Simulation summary

Calculations on HfSc$_3$B$_8$ (#191) with PBEsol yield a stiffness matrix element C33 of 415.7 GPa, a stiffness matrix element C44 of 216.4 GPa, a highest zone-center phonon frequency of the computed cell of 817.6 1/cm, a ΔE$_{mix}$ vs. P6/mmm HfB$_2$ and P6/mmm ScB$_2$ of -6.544 meV atom⁻¹, a Hill-averaged Poisson ratio of 0.121 and an isotropic aggregate V$_P$ of 9.509 km/s.
Calculations on SrGaSiH (#156) with PBEsol yield a stiffness matrix element C33 of 66.14 GPa, a stiffness matrix element C44 of 44.35 GPa, a Hill-averaged Poisson ratio of 0.180, an isotropic aggregate V$_P$ of 5.202 km/s, a transverse wave speed c$_T$ in a polycrystalline solid of 3.250 km/s and a θ$_D$ from elastic constants of 406.1 K.
Calculations on KYS2 (R-3m) (+1.5% biaxial strain in the (0001) plane) with PBEsol yield a stiffness matrix element C33 of 70.89 GPa, a stiffness matrix element C44 of 27.85 GPa, a ⟨σ$_∥$⟩ (tension positive) of 1.518 GPa, a Hill-averaged Poisson ratio of 0.226, an isotropic aggregate V$_P$ of 5.132 km/s and a transverse wave speed c$_T$ in a polycrystalline solid of 3.052 km/s.
With PBEsol, we obtain for AlBP$_2$ (#160) a stiffness matrix element C33 of 282.9 GPa, a stiffness matrix element C44 of 60.53 GPa, a Hill-averaged Poisson ratio of 0.228, a Vickers hardness (empirical model) of 10.83 GPa, an isotropic aggregate V$_P$ of 8.822 km/s and a transverse wave speed c$_T$ in a polycrystalline solid of 5.237 km/s.